Calculated properties

According to PBE0, tetragonal CsCuF4 (cesium copper fluoride) (I4/mcm) has a cell volume V (24 atoms) of 499.2 Å³.